Crystal; Space group; Case; Theory; Third-order force as a percentage of the second-order force for classical thermal displacements; 4ph percentage of the scattering rate of heat-carrying modes; Percentage of κ_lat carried by phonon coherences
Ba2ZnTeO6; Fm-3m, #225; evaluated at temperature T = 300 K; r²SCAN; 16; 13; 6
CaMg5Sb4; P-3m1, #164; evaluated at temperature T = 300 K; r2SCAN+rVV10; 22; 14; 9
Cu2InGaTe4; I-42m, #121; evaluated at temperature T = 300 K; r2SCAN+rVV10; 21; 17; 1
calcium hafnate (CaHfO3); R-3, #148; evaluated at temperature T = 300 K; r²SCAN; 14; 3; 3
CdS; R3m; at 300 K; r2SCAN+rVV10; 24; 37; 2
Mg2Cd2Te3Se; C2, #5; evaluated at temperature T = 300 K; r2SCAN+rVV10; 23; 19; 1
cubic perovskite barium stannate; -; evaluated at temperature T = 300 K; r²SCAN; 14; 13; 4
layered Li2MnO3; -; evaluated at temperature T = 300 K; r2SCAN+U; 15; 13; 6
Ca2(AsO4)Cl; Pbcm, #57; evaluated at temperature T = 600 K; r²SCAN; 23; 17; 41
silver aluminum sulfide (AgAlS2); Pna21, #33; evaluated at temperature T = 300 K; r²SCAN; 21; 22; 17
RbTbZnTe3; Cmcm; at 300 K; r2SCAN+rVV10; 22; 12; 8
yttrium oxycarbonate (Y2O2(CO3)); Cmcm, #63; evaluated at temperature T = 300 K; r²SCAN; 13; 13; 11